rubidium bromide, Schottky pair, rock-salt / DFT (r2SCAN) / formation energy for well-separated, fully charged defects: 2.14 eV
amorphous Nb2O5, interstitial Cu, mean over sites, Fermi level at the valence band's top, against fcc Cu / DFT (r2SCAN) (remark: the same calculation in HSE06 failed its lab check; a learned potential made the glass) / defect formation energy (q = +3): -4.28 eV / defect formation energy (q = +2): -3.62 eV / defect formation energy (q = +1): -1.83 eV / defect formation energy (q = 0): 1.25 eV / defect formation energy (q = -1): 4.42 eV